With HSE06 with spin-orbit coupling where it matters, averaged at 300 K, over all directions, we obtain for C7MgSi7 (space group No. 156) an average hole effective mass (HSE06) of 1.00 mₑ.